Calculated properties

## Sn$_2$CrTe$_6$ (#12)
MS-B86bl results
remark: another spin order may be lower
total magnetic moment per formula unit: 2.64 μB